DFT results

Crystal & Space group & Method & Energy per unit area required to peel a layer from the bulk [meV Å⁻²] \\
\hline
NiP₂S₆Zn & P2/m, monoclinic & r2SCAN+rVV10 & 17.5 \\